## Ca₂ReO₅(CN) (P1, no. 1)
r2SCAN+rVV10 results
volume of the unit cell: 160.3 Å³
number of formula units Z: 1

## Ba₆SnSiO₂ (P4/mmm, no. 123)
r²SCAN results
volume of the conventional unit cell (10 atoms): 317.4 Å³